DFT results

[HSE03+SOC] IrGa2Al6 (P-62m): volume of the conventional unit cell (9 atoms) = 149.6 Å³
[MACE-MPA-0 (machine-learned potential)] half-Heusler LuNiSb (F-43m, #216): volume of the conventional unit cell (12 atoms) = 244.9 Å³
[r²SCAN] tetragonal CsCu4As3 (P4/mmm, #123): volume of the conventional unit cell (Z = 1) = 165.9 Å³, volume per atom = 20.74 Å³
[PET-OMat-S (machine-learned potential)] tetragonal YCo2Si2 (I4/mmm, #139): volume of the conventional unit cell (10 atoms) = 146.4 Å³
[r²SCAN] CsVO2F2 (Amm2): volume of the conventional unit cell = 192.1 Å³, number of formula units Z = 2
[r2SCAN+rVV10] tetragonal SnSi2O5 (I41/amd, #141): volume of the conventional unit cell (32 atoms) = 401.3 Å³, volume per atom = 12.54 Å³
[PBE] trigonal ordered Cd0.75Zn0.25Se0.5Te0.5 (P3m1, #156): volume of the conventional unit cell (8 atoms) = 250.7 Å³
[SevenNet-l3i5+D3(BJ) (machine-learned potential)] rhombohedral Sb2S3 (R-3m, #166): volume of the conventional unit cell (hexagonal axes, Z = 3) = 345.6 Å³
[mBEEF] monoclinic Ba2As5P (Cm, #8): volume of the conventional unit cell = 453.9 Å³, number of formula units Z = 2
[r²SCAN] tetragonal CaScZrIr2 (I-4m2, #119): volume of the conventional unit cell = 219.7 Å³, number of formula units Z = 2
[r2SCAN+U] triclinic CuCo2(PO4)2 (P-1, #2): volume of the conventional unit cell = 144.8 Å³, number of formula units Z = 1
[r²SCAN] hcp Pd (P63/mmc, #194): volume of the conventional unit cell = 30.00 Å³, number of atoms in the cell = 2
[PET-MAD-S 1.6 (machine-learned potential)] IrRhIn2 (Pmmm) (remark: doubtful: it relaxed to a cell whose proportions differ from the given one's by over 8%): volume of the conventional unit cell = 66.66 Å³, number of atoms in the cell = 4
[r²SCAN] HfTiTaMo (F-43m): volume of the conventional unit cell (Z = 4) = 284.5 Å³
[PET-OMAD-S (machine-learned potential)] tetragonal V4Re3 (I4/mmm, #139): volume of the conventional unit cell = 189.1 Å³, number of atoms in the cell = 14, volume per atom = 13.51 Å³
[r²SCAN] monoclinic Sr4PdZn (C2/c, #15): volume of the conventional unit cell (24 atoms) = 888.2 Å³, volume per atom = 37.01 Å³
[PBEsol] trigonal LaAlO3 (P3m1, #156): volume of the conventional unit cell = 65.34 Å³, number of atoms in the cell = 5
[PBEsol] trigonal AuPdSn2 (P-31m, #162): volume of the conventional unit cell = 251.3 Å³, number of formula units Z = 3
[PBEsol] Mn3SO6 (R3): volume of the conventional unit cell (hexagonal axes) = 296.2 Å³, number of formula units Z = 3
[HSE06] SrGa2P2 (R-3m): volume of the conventional unit cell (hexagonal axes, 15 atoms) = 336.9 Å³, volume per atom = 22.46 Å³
[BEEF-vdW] ThCr2Si2-type BaPd2As2 (I4/mmm): volume of the conventional unit cell (10 atoms) = 221.1 Å³
[MACE-MPA-0 (machine-learned potential)] delafossite AgInO2 (R-3m, #166): volume of the conventional unit cell (hexagonal axes) = 186.9 Å³, number of formula units Z = 3
[HSE06] orthorhombic FePt (Pmma, #51): volume of the conventional unit cell (Z = 2) = 57.43 Å³
[PBEsol] monoclinic NaAgBe2Sb2 (C2/m, #12): volume of the conventional unit cell = 241.7 Å³, number of atoms in the cell = 12, volume per atom = 20.14 Å³